First-principles data

crystal & space group & theory & result \\
\hline
As1 Bi1 Ga2 & No. 122 & HSE06+D3 & calculated minimum direct energy gap 0.15 eV; calculated fundamental gap including spin–orbit effects 0.00 eV; ρ$_{calc}$ 6.81 g cm⁻³; decomposition energy (negative if stable) 43 meV atom⁻¹ \\
B2 Ca3 S6 & No. 15 & r²SCAN & elastic constant C$_{11}$ 64.2 GPa; elastic constant C$_{12}$ 29.4 GPa; elastic constant C$_{13}$ 35.7 GPa; elastic constant C$_{22}$ 93.8 GPa; elastic constant C$_{23}$ 28.1 GPa; elastic constant C$_{33}$ 63.3 GPa \\
B2 TiRu & - & TPSS & density of states N(E) averaged over approximately E$_F$ ± 0.2 eV 0.252 states/eV per atom; mean carrier speed at the Fermi energy 7.240 10⁵ m/s \\
Bi2 Hf6 Mn1 & No. 189 & r²SCAN & DOS at E$_F$ with SOC 0.41 per eV per atom \\